* amorphous GeSiTeSe (atomic ratio Ge:Si:Te:Se = 6:10:49:35): r2SCAN+rVV10 (remark: a learned potential made the glass; the alloy has partly unmixed; its conductivities tend to be high) Cahill-Pohl minimum thermal conductivity at 300 K 0.23 W/(m K), Cahill-Pohl minimum thermal conductivity at high temperature 0.23 W/(m K), longitudinal speed of sound 2.12 km/s, transverse speed of sound 1.14 km/s
* amorphous Si–Sr–Al–O–N (30.6 at.% Si, 10.5 at.% Sr, 2.6 at.% Al, 18 at.% O and 38.3 at.% N): r2SCAN+rVV10 (remark: a learned potential made the glass) Cahill-Pohl minimum thermal conductivity at 300 K 1.2 W/(m K), Cahill-Pohl minimum thermal conductivity at high temperature 1.5 W/(m K), longitudinal speed of sound 6.87 km/s, transverse speed of sound 3.98 km/s
* amorphous AgGeSiS (atomic ratio Ag:Ge:Si:S = 20:12:11:57): r2SCAN+rVV10 (remark: a learned potential made the glass; its conductivities tend to be high) Cahill-Pohl minimum thermal conductivity at 300 K 0.47 W/(m K), Cahill-Pohl minimum thermal conductivity at high temperature 0.49 W/(m K), longitudinal speed of sound 3.47 km/s, transverse speed of sound 1.74 km/s
* amorphous GeSbTeSe (atomic ratio Ge:Sb:Te:Se = 28:27:39:6): r2SCAN+rVV10 (remark: a learned potential made the glass; its conductivities tend to be high) Cahill-Pohl minimum thermal conductivity at 300 K 0.29 W/(m K), Cahill-Pohl minimum thermal conductivity at high temperature 0.29 W/(m K), longitudinal speed of sound 2.49 km/s, transverse speed of sound 1.36 km/s
* amorphous GeSbTe (atomic ratio Ge:Sb:Te = 10:8:82): r2SCAN+rVV10 (remark: a learned potential made the glass; its conductivities tend to be high) Cahill-Pohl minimum thermal conductivity at 300 K 0.23 W/(m K), Cahill-Pohl minimum thermal conductivity at high temperature 0.23 W/(m K), longitudinal speed of sound 2.19 km/s, transverse speed of sound 1.14 km/s
* amorphous SiAsSe (atomic ratio Si:As:Se = 13:31:56): r2SCAN+rVV10 (remark: a learned potential made the glass; its conductivities tend to be high) Cahill-Pohl minimum thermal conductivity at 300 K 0.25 W/(m K), Cahill-Pohl minimum thermal conductivity at high temperature 0.25 W/(m K), longitudinal speed of sound 2.15 km/s, transverse speed of sound 1.12 km/s
* amorphous Al–Ti–Hf–O (15.4 at.% Al, 12.9 at.% Ti, 7.5 at.% Hf and 64.1 at.% O): r2SCAN+rVV10 (remark: a learned potential made the glass) Cahill-Pohl minimum thermal conductivity at 300 K 1.2 W/(m K), Cahill-Pohl minimum thermal conductivity at high temperature 1.5 W/(m K), longitudinal speed of sound 6.32 km/s, transverse speed of sound 3.38 km/s
* amorphous Hf–Zr–Al–O–N (19.7 at.% Hf, 11.3 at.% Zr, 4.2 at.% Al, 57.6 at.% O and 7.1 at.% N): r2SCAN+rVV10 (remark: a learned potential made the glass) Cahill-Pohl minimum thermal conductivity at 300 K 0.97 W/(m K), Cahill-Pohl minimum thermal conductivity at high temperature 1.1 W/(m K), longitudinal speed of sound 5.11 km/s, transverse speed of sound 2.68 km/s